First-principles data

r2SCAN+rVV10 predicts that sodium manganese scandium telluride (Na₂MnScTe₄) (space group P2/m) has a Fermi-level density of states of 0.27 per eV per atom.